Simulation summary

Within r²SCAN+SOC, monoclinic C₃H₈INO₂ (space group P2₁/c) is found to have a valence-band spin-splitting energy of 0.00 meV, a spin-splitting parameter α of the valence band of 0.00 eV Å, a SOC-induced conduction-band spin splitting of 0.00 meV and a k-linear conduction-band spin-splitting coefficient of 0.00 eV Å.
orthorhombic Ba₃Ca₃Cr₂N₈ (space group P2₁2₁2₁) was studied in r²SCAN+SOC, where its valence-band spin-splitting energy equals 9 meV, its spin-splitting parameter α of the valence band equals 0.09 eV Å and its SOC-induced conduction-band spin splitting equals 3 meV.
rhombohedral BiCd₃GaO₆ (space group R3m) was studied in r²SCAN+SOC, where its valence-band spin-splitting energy equals 0.00 meV, its SOC-induced conduction-band spin splitting equals 0.00 meV and its k-linear conduction-band spin-splitting coefficient equals 0.07 eV Å.
orthorhombic C₆H₆FN (space group Pca2₁) was studied in r²SCAN+SOC, where its valence-band spin-splitting energy equals 0.00 meV and its SOC-induced conduction-band spin splitting equals 0.00 meV.
Within r²SCAN+SOC, triclinic C₁₈H₁₄N₈ (space group P1̄) is found to have a valence-band spin-splitting energy of 0.00 meV, a spin-splitting parameter α of the valence band of 0.00 eV Å, a SOC-induced conduction-band spin splitting of 0.00 meV and a k-linear conduction-band spin-splitting coefficient of 0.00 eV Å.
K3GaSe3 (space group C2/m) was studied in r²SCAN+SOC, where its valence-band spin-splitting energy equals 0.00 meV, its spin-splitting parameter α of the valence band equals 0.00 eV Å, its SOC-induced conduction-band spin splitting equals 0.00 meV and its k-linear conduction-band spin-splitting coefficient equals 0.00 eV Å.
CsInO2 (space group I-42d) was studied in r²SCAN+SOC, where its valence-band spin-splitting energy equals 0.00 meV and its SOC-induced conduction-band spin splitting equals 0.00 meV.
monoclinic C₄H₇N₃O₃ (space group P2₁/c) was studied in r²SCAN+SOC, where its valence-band spin-splitting energy equals 0.00 meV, its spin-splitting parameter α of the valence band equals 0.00 eV Å, its SOC-induced conduction-band spin splitting equals 0.00 meV and its k-linear conduction-band spin-splitting coefficient equals 0.00 eV Å.
Within r²SCAN+SOC, La2Te2S (space group Ibam) is found to have a valence-band spin-splitting energy of 0.00 meV, a spin-splitting parameter α of the valence band of 0.00 eV Å, a SOC-induced conduction-band spin splitting of 0.00 meV and a k-linear conduction-band spin-splitting coefficient of 0.00 eV Å.
triclinic C₂H₈N₄O₄S₂ (space group P1̄) was studied in r²SCAN+SOC, where its valence-band spin-splitting energy equals 0.00 meV, its spin-splitting parameter α of the valence band equals 0.00 eV Å, its SOC-induced conduction-band spin splitting equals 0.00 meV and its k-linear conduction-band spin-splitting coefficient equals 0.00 eV Å.
C8H10BaN4O8 (space group P-1) was studied in r²SCAN+SOC, where its valence-band spin-splitting energy equals 0.00 meV, its spin-splitting parameter α of the valence band equals 0.00 eV Å, its SOC-induced conduction-band spin splitting equals 0.00 meV and its k-linear conduction-band spin-splitting coefficient equals 0.00 eV Å.
Within r²SCAN+SOC, triclinic C₁₉H₁₈N₂ (space group P1̄) is found to have a valence-band spin-splitting energy of 0.00 meV, a spin-splitting parameter α of the valence band of 0.00 eV Å, a SOC-induced conduction-band spin splitting of 0.00 meV and a k-linear conduction-band spin-splitting coefficient of 0.00 eV Å.
Within r²SCAN+SOC, hexagonal FrMgBr₃ (space group P6₃/mmc) is found to have a valence-band spin-splitting energy of 0.00 meV, a spin-splitting parameter α of the valence band of 0.00 eV Å, a SOC-induced conduction-band spin splitting of 0.00 meV and a k-linear conduction-band spin-splitting coefficient of 0.00 eV Å.
Li4ZnBr6 (space group Cc) was studied in r²SCAN+SOC, where its valence-band spin-splitting energy equals 0.00 meV, its spin-splitting parameter α of the valence band equals 0.07 eV Å and its SOC-induced conduction-band spin splitting equals 0.00 meV.
orthorhombic ScRhO₃ (space group Cmcm) was studied in r²SCAN+SOC, where its valence-band spin-splitting energy equals 0.00 meV, its spin-splitting parameter α of the valence band equals 0.00 eV Å, its SOC-induced conduction-band spin splitting equals 0.00 meV and its k-linear conduction-band spin-splitting coefficient equals 0.00 eV Å.
monoclinic CsLaCuCl₅ (space group C2/c) was studied in r²SCAN+SOC, where its valence-band spin-splitting energy equals 0.00 meV, its spin-splitting parameter α of the valence band equals 0.00 eV Å, its SOC-induced conduction-band spin splitting equals 0.00 meV and its k-linear conduction-band spin-splitting coefficient equals 0.00 eV Å.
Within r²SCAN+SOC, hexagonal RbGe₃NbO₉ (space group P6̄c2) is found to have a valence-band spin-splitting energy of 0.00 meV and a SOC-induced conduction-band spin splitting of 0.00 meV.
Within r²SCAN+SOC, monoclinic tetrafluorobenzene (space group P2₁/c) is found to have a valence-band spin-splitting energy of 0.00 meV, a spin-splitting parameter α of the valence band of 0.00 eV Å, a SOC-induced conduction-band spin splitting of 0.00 meV and a k-linear conduction-band spin-splitting coefficient of 0.00 eV Å.
Within r²SCAN+SOC, BaAgZr2F11 (space group I41/a) is found to have a valence-band spin-splitting energy of 0.00 meV, a spin-splitting parameter α of the valence band of 0.00 eV Å, a SOC-induced conduction-band spin splitting of 0.00 meV and a k-linear conduction-band spin-splitting coefficient of 0.00 eV Å.
Within r²SCAN+SOC, triclinic LaVN₃ (space group P1) is found to have a valence-band spin-splitting energy of 9 meV and a SOC-induced conduction-band spin splitting of 17 meV.
K2Ca(SeO3)2 (space group R-3m) was studied in r²SCAN+SOC, where its valence-band spin-splitting energy equals 0.00 meV, its spin-splitting parameter α of the valence band equals 0.00 eV Å, its SOC-induced conduction-band spin splitting equals 0.00 meV and its k-linear conduction-band spin-splitting coefficient equals 0.00 eV Å.
tetragonal RaTe₃ (space group P4̄2₁m) was studied in r²SCAN+SOC, where its valence-band spin-splitting energy equals 2 meV, its spin-splitting parameter α of the valence band equals 0.13 eV Å, its SOC-induced conduction-band spin splitting equals 35 meV and its k-linear conduction-band spin-splitting coefficient equals 0.59 eV Å.
Ruddlesden-Popper Ba₂ZrO₄ was studied in r²SCAN+SOC, where its valence-band spin-splitting energy equals 0.00 meV, its spin-splitting parameter α of the valence band equals 0.00 eV Å, its SOC-induced conduction-band spin splitting equals 0.00 meV and its k-linear conduction-band spin-splitting coefficient equals 0.00 eV Å.
monoclinic Na₅AgCl₆ (space group C2/m) was studied in r²SCAN+SOC, where its valence-band spin-splitting energy equals 0.00 meV, its spin-splitting parameter α of the valence band equals 0.00 eV Å, its SOC-induced conduction-band spin splitting equals 0.00 meV and its k-linear conduction-band spin-splitting coefficient equals 0.00 eV Å.
Within r²SCAN+SOC, triclinic SrC₄O₄·3H₂O (space group P1̄) is found to have a valence-band spin-splitting energy of 0.00 meV, a spin-splitting parameter α of the valence band of 0.00 eV Å, a SOC-induced conduction-band spin splitting of 0.00 meV and a k-linear conduction-band spin-splitting coefficient of 0.00 eV Å.
Within r²SCAN+SOC, Fr5AuPoO2 (space group P4/mmm) is found to have a valence-band spin-splitting energy of 0.00 meV, a spin-splitting parameter α of the valence band of 0.00 eV Å, a SOC-induced conduction-band spin splitting of 0.00 meV and a k-linear conduction-band spin-splitting coefficient of 0.00 eV Å.
Within r²SCAN+SOC, Tl2PbI2Br2 (space group I4/mmm) is found to have a valence-band spin-splitting energy of 0.00 meV, a spin-splitting parameter α of the valence band of 0.00 eV Å, a SOC-induced conduction-band spin splitting of 0.00 meV and a k-linear conduction-band spin-splitting coefficient of 0.00 eV Å.
Within r²SCAN+SOC, La2(SeO3)3 (space group Pnma) is found to have a valence-band spin-splitting energy of 0.00 meV, a spin-splitting parameter α of the valence band of 0.00 eV Å, a SOC-induced conduction-band spin splitting of 0.00 meV and a k-linear conduction-band spin-splitting coefficient of 0.00 eV Å.
Within r²SCAN+SOC, K3La3ZrO8 (space group R-3m) is found to have a valence-band spin-splitting energy of 0.00 meV, a spin-splitting parameter α of the valence band of 0.00 eV Å, a SOC-induced conduction-band spin splitting of 0.00 meV and a k-linear conduction-band spin-splitting coefficient of 0.00 eV Å.
tetragonal Cs₅CuPoO₂ (space group P4/mmm) was studied in r²SCAN+SOC, where its valence-band spin-splitting energy equals 0.00 meV, its spin-splitting parameter α of the valence band equals 0.00 eV Å, its SOC-induced conduction-band spin splitting equals 0.00 meV and its k-linear conduction-band spin-splitting coefficient equals 0.00 eV Å.
monoclinic Ta₂CoRhSn₂ (space group Pm) was studied in r²SCAN+SOC, where its valence-band spin-splitting energy equals 0.00 meV, its spin-splitting parameter α of the valence band equals 0.08 eV Å, its SOC-induced conduction-band spin splitting equals 0.00 meV and its k-linear conduction-band spin-splitting coefficient equals 0.07 eV Å.
Within r²SCAN+SOC, FrBrCl2 (space group R-3m) is found to have a valence-band spin-splitting energy of 0.00 meV, a spin-splitting parameter α of the valence band of 0.00 eV Å, a SOC-induced conduction-band spin splitting of 0.00 meV and a k-linear conduction-band spin-splitting coefficient of 0.00 eV Å.